Calculations on ZnMnO2 (space group I-42m) with r²SCAN+U yield a magnetisation with spins free to turn of 0.15 T and a net moment per magnetic atom with spins free to turn of 0.65 μB.
With r²SCAN+rVV10, we obtain for MnAl3PS4 (space group P3m1) a magnetisation with spins free to turn of 0.00 T and a net moment per magnetic atom with spins free to turn of 0.00 μB.